Simulation summary

* WIr2 (space group C2/m): DFT-r2SCAN ΔH_f -0.22 eV/atom
* HfZr3O8 (space group P-1): DFT-r2SCAN ΔH_f -3.76 eV/atom
* Ga5AlAs4Sb2 (space group P3m1): PET-OMAD-S (machine-learned potential) ΔH_f -0.23 eV/atom
* Pb5HfTi4O15 (space group Cm): DFT-r2SCAN ΔH_f -2.58 eV/atom
* In32GaBi31O (space group #6): r²SCAN+rVV10 ΔH_f -0.05 eV/atom
* BaPdSi3 (space group I4mm): DFT (LDA) (remark: doubtful: it includes the strain energy of another functional's geometry) ΔH_f -0.59 eV/atom
* Sr2Pt2Zn (space group #71): DFT-r2SCAN ΔH_f -0.84 eV/atom
* Y6Te3Se2 (space group #166): r²SCAN+rVV10 ΔH_f -1.56 eV/atom
* Sr2NiPt3Ga4 (space group #115): DFT-r2SCAN ΔH_f -0.81 eV/atom
* Ta3TiMo2 (space group #123): SCAN ΔH_f -0.11 eV/atom
* NaCaUCl6 (space group #163): r²SCAN+U ΔH_f -2.35 eV/atom
* Na6GaH8 (space group #225): DFT-PBEsol ΔH_f -0.09 eV/atom